DFT (r2SCAN) run on silver chromium oxide Ag2CrO4 in I-42m, #121 finished: calculated smallest direct gap = 1.18 eV
r²SCAN+rVV10 shifted to the HSE06 gap run on (H3O)UVO6 in P21/c finished: energy at which direct absorption first reaches 1 per micrometre = 3.97 eV, calculated E_onset − E_g = 0.04 eV, energy at which direct absorption first reaches 10 per micrometre = 4.22 eV, direct-transition absorption coefficient α(589 nm) = 0.00 per μm, η_max of an ideal 0.5 μm thick solar cell (direct transitions only) = 0.0 %
r²SCAN with HSE06 band edges run on silver platinum oxide AgPtO2 in P2/m, #10, substitutional F on the O site (FO), site 2n at 0.41 0.5 0.77 finished: donor level (1+/0) above E_v = 1.61 eV, donor level (1+/0) below E_c = 0.04 eV
r²SCAN+rVV10 run on TeSeO in P21/c, #14 finished: magnetic moment per atom = 0.00 Bohr magnetons per atom